TiSrTeO6 (P-31c)
functional: r2SCAN
max. polar LO freq.: 736 cm^-1

Mo2CaBa3O9 (C2)
functional: r2SCAN+U and HSE06
max. polar LO freq.: 809 cm^-1

SnBaN2 (I-42d)
functional: r2SCAN
max. polar LO freq.: 687 cm^-1

SrO2 (C2/c)
functional: r2SCAN
max. polar LO freq.: 414 cm^-1

ordered Mg0.5Hg0.5Se (Pmn21)
functional: r2SCAN and r2SCAN+rVV10
max. polar LO freq.: 309 cm^-1

Pb2BaBrF5 (P4/nmm)
functional: r2SCAN
max. polar LO freq.: 382 cm^-1

TiMg4N4 (P-1)
functional: r2SCAN
max. polar LO freq.: 823 cm^-1

In(IO3)2(OH)·H2O (P-1)
functional: r2SCAN and r2SCAN+rVV10
max. polar LO freq.: 3755 cm^-1

WGdO4Cl (C2/m)
functional: r2SCAN and HSE06
max. polar LO freq.: 1003 cm^-1

lithium niobate-type TiMgO3
functional: r2SCAN
max. polar LO freq.: 834 cm^-1

AlBiCa2O6 (P21/c)
functional: r2SCAN
max. polar LO freq.: 694 cm^-1

HgZnTe2 (Cm)
functional: r2SCAN and r2SCAN+rVV10
max. polar LO freq.: 193 cm^-1

Ag2LaO4 (C2/c)
functional: r2SCAN and HSE06
max. polar LO freq.: 608 cm^-1

IrFeSrO5 (P-1)
functional: PBEsol+U
max. polar LO freq.: 737 cm^-1

C6H4Cu2N4S2 (P21/c)
functional: r2SCAN and r2SCAN+rVV10
max. polar LO freq.: 3180 cm^-1

NdCsS2 (P63/mmc)
functional: r2SCAN and r2SCAN+rVV10
max. polar LO freq.: 283 cm^-1

InLaBa3S6 (R-3c)
functional: r2SCAN and r2SCAN+rVV10
max. polar LO freq.: 299 cm^-1